DFT-PBEsol gives CRb in P-62m, hexagonal a unit cell volume of 318.0 Å³ and a number of atoms in the cell of 12.

SevenNet-0 (machine-learned potential) gives Cd2InO5Sc in P63/mmc, hexagonal a unit-cell volume (18 atoms) of 268.1 Å³.

MACE-MPA-0 (machine-learned potential) predicts that HfNb3 in Fm-3m, cubic has a unit cell volume of 307.9 Å³, a number of atoms in the cell of 16 and a volume per atom of 19.25 Å³.

DFT-r2SCAN gives PdGeBi in C2/m a conventional cell volume (Z = 4) of 268.9 Å³ and a volume per atom of 22.41 Å³.

DFT-r2SCAN gives Cd2MgS2Te in I-4m2 a cell volume of 328.0 Å³ and a number of formula units Z of 2.

PBE+D3(BJ) predicts that NbS2Se6TaW2 in Pm, monoclinic has a unit cell volume (12 atoms) of 238.9 Å³.

r2SCAN+U predicts that Ba4Fe4O32PS7 in P1, triclinic has a unit cell volume (48 atoms) of 652.3 Å³.

PBE+D3(BJ) gives BaZrTe6 in Amm2 a volume of the conventional unit cell of 484.8 Å³ and a number of atoms in the cell of 16.

DFT-r2SCAN predicts that CaSnO3 in R-3 has a cell volume V (hexagonal axes, Z = 6) of 401.2 Å³.

MACE-MPA-0 (machine-learned potential) gives AlO4Ta in I41/a, tetragonal a volume of the conventional unit cell (24 atoms) of 238.7 Å³.

DFT-r2SCAN predicts that cotunnite-type EuF2 has a unit cell volume (12 atoms) of 176.4 Å³.

DFT-r2SCAN gives CuNi8Pd6 in P-1, triclinic a volume of the conventional unit cell (Z = 1) of 188.2 Å³ and a volume per atom of 12.55 Å³.

DFT-HSE06 predicts that wolframite InNbO4 has a unit cell volume of 144.2 Å³ and a number of formula units Z of 2.

PET-MAD-S 1.6+D3(BJ) (machine-learned potential) predicts that GaH12NSn3 in R3m, rhombohedral has a unit cell volume (hexagonal axes) of 779.6 Å³ and a number of atoms in the cell of 51.

PET-OMAD-S+D3(BJ) (machine-learned potential) predicts that Cd2Mg2S5Zn in P1, triclinic has a unit cell volume of 219.8 Å³ and a number of formula units Z of 1.

MS1 gives A15 SnV3 in Pm-3n, cubic a unit cell volume of 120.4 Å³ and a number of atoms in the cell of 8.

r2SCAN+rVV10 predicts that PdPt2Sn3S3 in Pca21 has a unit-cell volume (36 atoms) of 694.1 Å³ and a volume per atom of 19.28 Å³.

CHGNet 0.3.0 (machine-learned potential) gives TaRuS4 in P21/c a volume of the unit cell of 208.8 Å³ and a number of formula units Z of 2.

SevenNet-0 (machine-learned potential) gives CoRu3 in Imm2, orthorhombic (remark: doubtful: it relaxed to a cell whose proportions differ from the given one's by over 8%) a unit-cell volume (Z = 2) of 104.1 Å³.

DFT-r2SCAN predicts that Ca3GeMg6Si3Sn in P4mm, tetragonal has a conventional cell volume of 323.4 Å³, a number of atoms in the cell of 14 and a volume per atom of 23.10 Å³.

r2SCAN+rVV10 gives BaBiCa in I4/mmm, tetragonal a volume of the unit cell of 466.3 Å³, a number of atoms in the cell of 12 and a volume per atom of 38.86 Å³.

DFT-r2SCAN gives Rb2VCl3F in Immm (remark: not the ground state) a unit cell volume of 352.7 Å³, a number of formula units Z of 2 and a volume per atom of 25.20 Å³.

r2SCAN+rVV10 predicts that C7H8Se in P21 has a unit cell volume (Z = 2) of 336.8 Å³ and a volume per atom of 10.53 Å³.

PET-OMATPES (a learned potential that was trained on r2SCAN), at its own relaxed structure and not DFT's predicts that PbCl2-type BaI2 has a volume of the conventional unit cell (Z = 4) of 517.8 Å³ and a volume per atom of 43.15 Å³.